orthorhombic La327 (La3Ni2O7) in Cmcm | r²SCAN+U | energy above hull 5 meV/atom | states at Fermi level 0.12 per eV per atom | unenhanced Sommerfeld coefficient 3.4 mJ/(mol K²) | density 7.06 g/cm³